DFT results

Calculations on TiNb4MoSn2 (space group No. 115) with r²SCAN with the coupling to phonons yield a Sommerfeld coefficient γ in r2SCAN of 81.37 mJ/(mol K²).
Calculations on Hf2Nb2In (space group No. 129) with r²SCAN with the coupling to phonons yield a Sommerfeld coefficient γ in r2SCAN of 20.18 mJ/(mol K²).
Calculations on Ti2ZnB2 (space group Cmmm) with r²SCAN with the coupling to phonons yield a Sommerfeld coefficient γ in r2SCAN of 4.12 mJ/(mol K²).